Computed values

Cu2 In1 Y2 [P4/mbm] was studied in a learned potential, quasi-harmonic to first order, on a structure that the potential relaxed and DFT didn't, where its αc (300 K, MLIP) equals 9.1 ppm/°C.
Within a learned potential, quasi-harmonic to first order, on a structure that the potential relaxed and DFT didn't, NbCoB3 [Cmcm] is found to have an αc (300 K, MLIP) of 4.9 ppm/°C.